Computed values

Within r2SCAN+U, CoCrZrO5 [P2_1/c] is found to have a unit cell volume (Z = 8) of 649.6 Å³ and a volume per atom of 10.15 Å³.
Within rVV10, SrVMnP2 [I-4m2] (remark: doubtful) is found to have a unit cell volume (Z = 2) of 184.6 Å³.
CsAg2H3 [P6/mmm] was studied in DFT (r2SCAN), where its unit cell volume (Z = 1) equals 123.6 Å³.
Fe3Ge [Pm-3m] was studied in PET-OMat-S (machine-learned potential), where its unit cell volume equals 47.97 Å³ and its number of formula units Z equals 1.
TaVRu2 [I4/mmm] was studied in DFT-PBEsol, where its unit cell volume (8 atoms) equals 115.2 Å³ and its volume per atom equals 14.40 Å³.
Within DFT-PBEsol, GeSb2Se2Te2 [I-4m2] is found to have a unit cell volume of 396.7 Å³ and a number of formula units Z of 2.
Within DFT (r2SCAN), Fe2Al5Ge3 [Amm2] is found to have a unit cell volume of 2642 Å³ and a number of atoms in the cell of 160.
Within DFT-PBEsol, RbLi2SbCl6 [R-3] is found to have a unit cell volume (hexagonal axes) of 857.8 Å³ and a number of atoms in the cell of 30.
Within DFT-PBEsol, In2Ga5 [R-3m] is found to have a unit cell volume (hexagonal axes, 21 atoms) of 434.4 Å³ and a volume per atom of 20.69 Å³.
MgSi [Cmcm] was studied in HSE12s+SOC, where its unit cell volume (Z = 4) equals 149.2 Å³.
Within r2SCAN+U, CuCoPdO4 [Imma] is found to have a unit cell volume (Z = 4) of 287.8 Å³.
Within DFT-PBEsol, 2H delafossite GaCuO2 is found to have a unit cell volume (Z = 2) of 87.53 Å³.
TaVPt6 [Cmmm] was studied in DFT (r2SCAN), where its unit cell volume equals 243.2 Å³ and its number of atoms in the cell equals 16.
Within DFT-PBEsol, SrMgAg2Si2 [C2/m] is found to have a unit cell volume (12 atoms) of 241.7 Å³.
ordered Si0.5Ge0.25Sn0.25 [Fmm2] was studied in PET-OMAD-S (machine-learned potential), where its unit cell volume (16 atoms) equals 404.1 Å³ and its volume per atom equals 25.25 Å³.
LiRhSe2 [R-3m] was studied in PET-OMAD-S (machine-learned potential), where its unit cell volume (hexagonal axes, 12 atoms) equals 212.2 Å³ and its volume per atom equals 17.68 Å³.
Rb2CaUTe4 [P2/m] was studied in r2SCAN+rVV10, where its unit cell volume equals 304.0 Å³, its number of formula units Z equals 1 and its volume per atom equals 38.00 Å³.
Within DFT (r2SCAN), Pd4Cu [I4/m] is found to have a unit cell volume of 143.5 Å³ and a number of formula units Z of 2.
Within DFT (r2SCAN), MnRuRhSi [F-43m] is found to have a unit cell volume (Z = 4) of 207.2 Å³ and a volume per atom of 12.95 Å³.
Within PET-OMat-S (machine-learned potential), Ag3RhCu6 [Pm] is found to have a unit cell volume of 139.8 Å³ and a number of atoms in the cell of 10.
CuPt-ordered InGaSb2 was studied in PBE+D3(BJ), where its unit cell volume (hexagonal axes) equals 389.4 Å³ and its number of formula units Z equals 3.
Within r2SCAN+D3(BJ), PBr3 [P63] is found to have a unit cell volume (Z = 2) of 266.9 Å³.
HfAuAl [P-6m2] was studied in rev-vdW-DF2, where its unit cell volume (Z = 1) equals 54.07 Å³.
Within hybrid DFT (HSE06), ScAgGa [P-6m2] is found to have a unit cell volume (Z = 1) of 56.01 Å³ and a volume per atom of 18.67 Å³.